Simulation summary

Within r2SCAN, a random alloy of Ba1.25Sr0.75SiO4 in Pnma (remark: The cell didn't keep the structure that is given, since the atoms of one kind of site moved 0.26 Å together, so its values are those of a distorted form) is found to have an alloy formation energy relative to the end members of 11.2 meV atom⁻¹, a regular-solution coefficient of the mixing energy of 0.167 eV per shared site, a density ρ of 5.10 g/cm3 and a unit-cell volume increase over the Vegard value of 0.9 %.

The random-alloy phase of SrIr₀.₅Rh₁.₅ in Fd3̄m was studied in r2SCAN, where its alloy formation energy relative to the end members equals -2.1 meV atom⁻¹, its regular-solution coefficient of the mixing energy equals -0.017 eV per shared site, its net spin magnetic moment per atom equals 0.19 μ_B/atom, its density ρ equals 9.85 g/cm3 and its unit-cell volume increase over the Vegard value equals 0.0 %.

The random-alloy phase of Cu₀.₇₅Fe₂.₂₅Sn in P6₃/mmc was studied in r2SCAN, where its alloy formation energy relative to the end members equals 50.0 meV atom⁻¹, its regular-solution coefficient of the mixing energy equals 0.356 eV per shared site, its net spin magnetic moment per atom equals 1.52 μ_B/atom, its density ρ equals 8.53 g/cm3 and its unit-cell volume increase over the Vegard value equals 0.6 %.

Within r2SCAN, the random-alloy phase of Ca₀.₂₄₆Mg₀.₇₅₄S in Fm3̄m is found to have an alloy formation energy relative to the end members of 31.6 meV atom⁻¹, a regular-solution coefficient of the mixing energy of 0.341 eV per shared site, a density ρ of 2.64 g/cm3 and a unit-cell volume increase over the Vegard value of 0.5 %.

The random-alloy phase of Fe₀.₇₅Ni₀.₂₅WO₄ in P2/c was studied in r²SCAN+U, where its alloy formation energy relative to the end members equals 0.3 meV atom⁻¹, its regular-solution coefficient of the mixing energy equals 0.009 eV per shared site, its net spin magnetic moment per atom equals 0.00 μ_B/atom, its density ρ equals 7.58 g/cm3 and its unit-cell volume increase over the Vegard value equals -0.2 %.

A random alloy of Ba3Bi0.75Sb0.25N in P63/mmc was studied in r²SCAN+rVV10, where its alloy formation energy relative to the end members equals 0.4 meV atom⁻¹, its regular-solution coefficient of the mixing energy equals 0.009 eV per shared site, its density ρ equals 6.13 g/cm3 and its unit-cell volume increase over the Vegard value equals -0.2 %.

Within r²SCAN+U, the random-alloy phase of Fe₀.₇₅Ni₀.₂₅Ta₂O₆ in P4₂/mnm is found to have an alloy formation energy relative to the end members of 0.5 meV atom⁻¹, a regular-solution coefficient of the mixing energy of 0.022 eV per shared site, a density ρ of 8.22 g/cm3 and a unit-cell volume increase over the Vegard value of 0.0 %.

The random-alloy phase of Ag₀.₁₂₅Cu₀.₈₇₅AlS₂ in I4̄2d was studied in r2SCAN, where its alloy formation energy relative to the end members equals 6.0 meV atom⁻¹, its regular-solution coefficient of the mixing energy equals 0.220 eV per shared site, its density ρ equals 3.56 g/cm3 and its unit-cell volume increase over the Vegard value equals -0.1 %.

A random alloy of BiLaO2Te in I4/mmm was studied in r2SCAN, where its alloy formation energy relative to the end members equals 7.6 meV atom⁻¹, its regular-solution coefficient of the mixing energy equals 0.076 eV per shared site, its density ρ equals 7.87 g/cm3 and its unit-cell volume increase over the Vegard value equals 0.1 %.

Within r²SCAN+rVV10, the random-alloy phase of Ru₀.₁₃₃In₀.₈₆₇Sb in F4̄3m is found to have an alloy formation energy relative to the end members of 40.3 meV atom⁻¹, a regular-solution coefficient of the mixing energy of 0.698 eV per shared site, a density ρ of 5.87 g/cm3 and a unit-cell volume increase over the Vegard value of -0.1 %.

Within r2SCAN, the random-alloy phase of ScTa₀.₃₅Nb₀.₆₅O₄ in P2/c is found to have an alloy formation energy relative to the end members of 0.0 meV atom⁻¹, a regular-solution coefficient of the mixing energy of -0.001 eV per shared site, a density ρ of 5.53 g/cm3 and a unit-cell volume increase over the Vegard value of 0.0 %.

Within r2SCAN, the random-alloy phase of Ir₀.₇₄₆Ni₀.₂₅₄ in Fm3̄m is found to have an alloy formation energy relative to the end members of 32.3 meV atom⁻¹, a regular-solution coefficient of the mixing energy of 0.170 eV per shared site, a net spin magnetic moment per atom of 0.26 μ_B/atom, a density ρ of 19.55 g/cm3 and a unit-cell volume increase over the Vegard value of 1.9 %.